| compound | space group | functional | result |
|---|---|---|---|
| RhNiLi₂O₄ | P2/m, no. 10 | r2SCAN+U | energy above hull 2 meV/atom; states at Fermi level 0.30 per eV per atom; unenhanced Sommerfeld coefficient 5.60 mJ/(mol K²); density 5.51 g/cm³ |
| Mg2Ir2PdZn5 | P4/mbm | DFT (r2SCAN) | energy above hull 85 meV/atom; cohesive energy 3.24 eV/atom; states at Fermi level 0.39 per eV per atom; unenhanced Sommerfeld coefficient 9.3 mJ/(mol K²); density 9.19 g/cm³; formation energy with spin-orbit coupling -0.319 eV/atom |
| Ga₄Zn₃RhLa₂ | P4̄m2, no. 115 | DFT (r2SCAN) | energy above hull 61 meV/atom; cohesive energy 3.51 eV/atom; states at Fermi level 0.54 per eV per atom; unenhanced Sommerfeld coefficient 12.7 mJ/(mol K²); density 7.35 g/cm³ |
| CaLaY2Sb4 | P2/m | r2SCAN+rVV10 | energy above hull 52 meV/atom; cohesive energy 4.59 eV/atom; states at Fermi level 0.40 per eV per atom; unenhanced Sommerfeld coefficient 7.60 mJ/(mol K²); density 5.55 g/cm³; formation energy with spin-orbit coupling -1.311 eV/atom |
| AgCo₂La₄ | Cmcm, no. 63 | DFT (r2SCAN) | energy above hull 76 meV/atom; cohesive energy 4.05 eV/atom; states at Fermi level 0.78 per eV per atom; unenhanced Sommerfeld coefficient 12.88 mJ/(mol K²); density 6.98 g/cm³ |
| Fe₂WV₃ | Cmmm, no. 65 | DFT (r2SCAN) | energy above hull 61 meV/atom; cohesive energy 5.26 eV/atom; states at Fermi level 0.73 per eV per atom; unenhanced Sommerfeld coefficient 10.38 mJ/(mol K²); density 9.35 g/cm³; formation energy with spin-orbit coupling -0.036 eV/atom |
| Zn2Ga4Sn | C2/m | DFT (r2SCAN) | energy above hull 129 meV/atom; cohesive energy 2.38 eV/atom; states at Fermi level 0.30 per eV per atom; unenhanced Sommerfeld coefficient 4.97 mJ/(mol K²); density 6.79 g/cm³; formation energy with spin-orbit coupling 0.130 eV/atom |
| YFe8Al4 | I4/mmm | DFT (r2SCAN) | energy above hull 80 meV/atom; cohesive energy 4.47 eV/atom; states at Fermi level 0.60 per eV per atom; unenhanced Sommerfeld coefficient 18.3 mJ/(mol K²); density 5.87 g/cm³ |
| Ga₄CuPt₃Sr₂ | P4̄m2, no. 115 | DFT (r2SCAN) | energy above hull 3 meV/atom; cohesive energy 4.39 eV/atom; states at Fermi level 0.44 per eV per atom; unenhanced Sommerfeld coefficient 10.5 mJ/(mol K²); density 9.34 g/cm³; formation energy with spin-orbit coupling -0.780 eV/atom |
| NiTiZr₂ | P4mm, no. 99 | DFT (r2SCAN) | energy above hull 82 meV/atom; cohesive energy 5.33 eV/atom; states at Fermi level 1.07 per eV per atom; unenhanced Sommerfeld coefficient 10.08 mJ/(mol K²); density 6.64 g/cm³ |
| RhHoSi | Pnma, no. 62 | DFT (r2SCAN) | energy above hull 0.0 meV/atom; states at Fermi level 0.41 per eV per atom; unenhanced Sommerfeld coefficient 2.91 mJ/(mol K²); density 9.28 g/cm³ |
| Bi₃As | Pmm2, no. 25 | r2SCAN+rVV10 | energy above hull 66 meV/atom; cohesive energy 2.63 eV/atom; states at Fermi level 0.08 per eV per atom; unenhanced Sommerfeld coefficient 0.76 mJ/(mol K²); density 9.04 g/cm³; formation energy with spin-orbit coupling 0.066 eV/atom |
| Al₆IrLa | P4/mmm, no. 123 | DFT (r2SCAN) | energy above hull 15 meV/atom; cohesive energy 4.68 eV/atom; states at Fermi level 0.31 per eV per atom; unenhanced Sommerfeld coefficient 5.84 mJ/(mol K²); density 5.28 g/cm³; formation energy with spin-orbit coupling -0.598 eV/atom |
| ZnCu₄Ca₂Ge₃ | P4̄m2, no. 115 | DFT (r2SCAN) | energy above hull 34 meV/atom; cohesive energy 3.65 eV/atom; states at Fermi level 0.39 per eV per atom; unenhanced Sommerfeld coefficient 9.2 mJ/(mol K²); density 6.00 g/cm³ |
| Ga₃MnSr | I4̄m2, no. 119 | DFT (r2SCAN) | energy above hull 28 meV/atom; cohesive energy 3.14 eV/atom; states at Fermi level 0.24 per eV per atom; unenhanced Sommerfeld coefficient 2.85 mJ/(mol K²); density 5.65 g/cm³ |
| Ca4FeSn8 | Pmm2 | DFT (r2SCAN) | energy above hull 134 meV/atom; cohesive energy 3.38 eV/atom; states at Fermi level 0.55 per eV per atom; unenhanced Sommerfeld coefficient 16.9 mJ/(mol K²); density 5.60 g/cm³; formation energy with spin-orbit coupling -0.373 eV/atom |
| Pa₂CeLiSe₄ | P2/m, no. 10 | DFT (r2SCAN) | energy above hull 28 meV/atom; cohesive energy 5.17 eV/atom; states at Fermi level 0.53 per eV per atom; unenhanced Sommerfeld coefficient 10.00 mJ/(mol K²); density 7.75 g/cm³; formation energy with spin-orbit coupling -1.606 eV/atom |
| Ga₃La₃Si₂ | Cmcm, no. 63 | DFT (r2SCAN) | energy above hull 62 meV/atom; cohesive energy 4.47 eV/atom; states at Fermi level 0.58 per eV per atom; unenhanced Sommerfeld coefficient 10.96 mJ/(mol K²); density 5.85 g/cm³ |
| Al₃ZnAc | I4mm, no. 107 | DFT (r2SCAN) | energy above hull 0.0 meV/atom; cohesive energy 3.58 eV/atom; states at Fermi level 0.25 per eV per atom; unenhanced Sommerfeld coefficient 2.90 mJ/(mol K²); density 5.75 g/cm³; formation energy with spin-orbit coupling -0.424 eV/atom |
| PtSc₄Ge₃ | Pmm2, no. 25 | DFT (r2SCAN) | energy above hull 37 meV/atom; cohesive energy 5.16 eV/atom; states at Fermi level 0.59 per eV per atom; unenhanced Sommerfeld coefficient 11.04 mJ/(mol K²); density 6.42 g/cm³; formation energy with spin-orbit coupling -0.982 eV/atom |
| PrCo2In | Pmma | DFT (r2SCAN) | energy above hull 89 meV/atom; states at Fermi level 0.51 per eV per atom; unenhanced Sommerfeld coefficient 4.84 mJ/(mol K²); density 7.88 g/cm³; net moment without 4f moments 3.7 μB per formula unit |
| GaVMg₁₄ | Amm2, no. 38 | DFT (r2SCAN) | energy above hull 67 meV/atom; cohesive energy 1.94 eV/atom; states at Fermi level 0.35 per eV per atom; unenhanced Sommerfeld coefficient 13.0 mJ/(mol K²); density 2.24 g/cm³ |
| BiZn₄Au₃Sr₂ | P4̄m2, no. 115 | DFT (r2SCAN) | energy above hull 82 meV/atom; cohesive energy 2.69 eV/atom; states at Fermi level 0.39 per eV per atom; unenhanced Sommerfeld coefficient 9.1 mJ/(mol K²); density 9.13 g/cm³; formation energy with spin-orbit coupling -0.490 eV/atom |
| GaRh₁₂Fe₃ | P4/mmm, no. 123 | DFT (r2SCAN) | energy above hull 47 meV/atom; cohesive energy 5.29 eV/atom; states at Fermi level 0.82 per eV per atom; unenhanced Sommerfeld coefficient 31.0 mJ/(mol K²); density 11.29 g/cm³ |